[GGA-PBEsol] BiSm3N in Pm-3m: unit cell volume (Z = 1) = 116.9 Å³
[r2SCAN+rVV10] C2H7ClN4O4S in P-1: unit cell volume = 386.5 Å³, number of formula units Z = 2
[r²SCAN] Pd8La in I4/mmm: unit cell volume = 297.2 Å³, number of atoms in the cell = 18, volume per atom = 16.51 Å³
[GGA-PBEsol] SnAl2PbO6 in Amm2: unit cell volume (20 atoms) = 225.5 Å³
[SevenNet-l3i5 (machine-learned potential)] Ba2Pd4AuBi3 in P-4m2: unit cell volume = 262.0 Å³, number of formula units Z = 1
[r²SCAN] AmLi2O3 in Cmmm: unit cell volume (Z = 2) = 146.4 Å³
[HISS] TaCo4Si5 in P4/mmm: unit cell volume (Z = 1) = 109.9 Å³, volume per atom = 10.99 Å³
[r2SCAN+rVV10] CdCaO2 in P3_121: unit cell volume = 192.3 Å³, number of formula units Z = 3
[r²SCAN] Mn4Co8Ga3Ge in R-3m: unit cell volume (hexagonal axes) = 549.1 Å³, number of formula units Z = 3
[GGA-PBEsol] AlPtMo in Cmmm: unit cell volume (Z = 4) = 179.8 Å³, volume per atom = 14.98 Å³
[r²SCAN] Pb3Mg5Ba in Cmcm: unit cell volume (36 atoms) = 1029 Å³, volume per atom = 28.57 Å³
[r²SCAN] Pt5Ta4Ge5 in Cc: unit cell volume = 1079 Å³, number of atoms in the cell = 56